Calculated properties

[r2SCAN+rVV10] C₁₀H₄O₄Pb [P1̄]: m*e (∥ layers) = 4.9 m_e, m*_DOS (electrons) = 4.4 m_e, effective density of states in the conduction band at 300 K = 2.3e+20 cm⁻³, energy offset of the second conduction band from the first = 0.01 eV, effective mass (holes) = 8.9 m_e, intralayer hole effective mass = 12 m_e
[r2SCAN+rVV10] NaTl2F3 [Immm]: m*e (∥ layers) = 0.23 m_e, m*_DOS (electrons) = 0.93 m_e, effective density of states in the conduction band at 300 K = 2.2e+19 cm⁻³, energy offset of the second conduction band from the first = 0.71 eV, effective mass (holes) = 0.59 m_e, intralayer hole effective mass = 0.40 m_e
[r2SCAN+rVV10] C₁₃H₁₀Ag₃As₂NO₅ [P1̄]: m*e (∥ layers) = 1.5 m_e, m*_DOS (electrons) = 1.8 m_e, effective density of states in the conduction band at 300 K = 6.1e+19 cm⁻³, energy offset of the second conduction band from the first = 0.19 eV, effective mass (holes) = 5.8 m_e, intralayer hole effective mass = 3.9 m_e
[r2SCAN+rVV10] C18H10Cd2N4O12 [C2/m]: m*e (∥ layers) = 27 m_e, m*_DOS (electrons) = 12 m_e, effective density of states in the conduction band at 300 K = 1e+21 cm⁻³, energy offset of the second conduction band from the first = 0.01 eV, effective mass (holes) = 14 m_e, intralayer hole effective mass = 11 m_e
[r2SCAN+rVV10] CrSb₂S₄Br [C2/m]: m*e (∥ layers) = 1.3 m_e, m*_DOS (electrons) = 2.3 m_e, effective density of states in the conduction band at 300 K = 9e+19 cm⁻³, energy of the next same-spin conduction band above the lowest conduction band = 0.23 eV, effective mass (holes) = 0.84 m_e, intralayer hole effective mass = 0.64 m_e
[r2SCAN+rVV10] GaAl2Te3 [C2/m]: m*e (∥ layers) = 0.24 m_e, m*_DOS (electrons) = 0.49 m_e, effective density of states in the conduction band at 300 K = 8.7e+18 cm⁻³, energy offset of the second conduction band from the first = 0.44 eV, effective mass (holes) = 1.0 m_e, intralayer hole effective mass = 1.3 m_e
[r2SCAN+rVV10] magnesium gold fluoride (MgAu₂F₈) [C2/m]: m*e (∥ layers) = 0.90 m_e, m*_DOS (electrons) = 2.5 m_e, effective density of states in the conduction band at 300 K = 1e+20 cm⁻³, energy offset of the second conduction band from the first = 0.02 eV, effective mass (holes) = 4.4 m_e, intralayer hole effective mass = 25 m_e
[r2SCAN+U+rVV10] NiSeO2 [C2]: m*e (∥ layers) = 2.3 m_e, m*_DOS (electrons) = 1.9 m_e, effective density of states in the conduction band at 300 K = 6.5e+19 cm⁻³, energy of the next same-spin conduction band above the lowest conduction band = 0.34 eV, effective mass (holes) = 3.2 m_e, intralayer hole effective mass = 2.3 m_e
[r2SCAN+rVV10] alpha-Tl2TeO3 [Pban]: m*e (∥ layers) = 0.76 m_e, m*_DOS (electrons) = 0.68 m_e, effective density of states in the conduction band at 300 K = 1.4e+19 cm⁻³, energy offset of the second conduction band from the first = 0.07 eV, effective mass (holes) = 1.5 m_e, intralayer hole effective mass = 1.5 m_e
[r2SCAN+U+rVV10] InCrF4 [C2/m]: m*e (∥ layers) = 9.4 m_e, m*_DOS (electrons) = 6.9 m_e, effective density of states in the conduction band at 300 K = 4.6e+20 cm⁻³, energy of the next same-spin conduction band above the lowest conduction band = 0.00 eV, energy offset to the CBM of the other spin channel = 0.64 eV, effective mass (holes) = 0.60 m_e
[r2SCAN+rVV10] NpP₂O₆F₂ [C2/m]: m*e (∥ layers) = 4.4 m_e, m*_DOS (electrons) = 10 m_e, effective density of states in the conduction band at 300 K = 8.4e+20 cm⁻³, energy of the next same-spin conduction band above the lowest conduction band = 0.04 eV, effective mass (holes) = 2.9 m_e, intralayer hole effective mass = 1.9 m_e
[r2SCAN+rVV10] copper cadmium chloride (Cu₂Cd₃Cl₈) [C2/m]: m*e (∥ layers) = 0.33 m_e, m*_DOS (electrons) = 0.35 m_e, effective density of states in the conduction band at 300 K = 5.1e+18 cm⁻³, energy offset of the second conduction band from the first = 1.08 eV, effective mass (holes) = 6.6 m_e, intralayer hole effective mass = 4.6 m_e
[r2SCAN+U+rVV10] CrO(PO4) [P-1]: m*e (∥ layers) = 1.1 m_e, m*_DOS (electrons) = 1.7 m_e, effective density of states in the conduction band at 300 K = 5.7e+19 cm⁻³, energy of the next same-spin conduction band above the lowest conduction band = 0.57 eV, energy offset to the CBM of the other spin channel = 1.58 eV, effective mass (holes) = 4.6 m_e
[r2SCAN+rVV10] PdTeCl₂ [P1̄]: m*e (∥ layers) = 0.61 m_e, m*_DOS (electrons) = 1.2 m_e, effective density of states in the conduction band at 300 K = 3.3e+19 cm⁻³, energy offset of the second conduction band from the first = 0.62 eV, effective mass (holes) = 1.8 m_e, intralayer hole effective mass = 2.1 m_e
[r2SCAN+rVV10] LiAu2Br5 [P1]: m*e (∥ layers) = 1.4 m_e, m*_DOS (electrons) = 3.3 m_e, effective density of states in the conduction band at 300 K = 1.5e+20 cm⁻³, energy offset of the second conduction band from the first = 2.87 eV, effective mass (holes) = 1.4 m_e, intralayer hole effective mass = 1.1 m_e
[r2SCAN+rVV10] NaI·H2O [Pmma]: m*e (∥ layers) = 0.37 m_e, m*_DOS (electrons) = 0.34 m_e, effective density of states in the conduction band at 300 K = 5e+18 cm⁻³, energy offset of the second conduction band from the first = 0.68 eV, effective mass (holes) = 1.6 m_e, intralayer hole effective mass = 1.7 m_e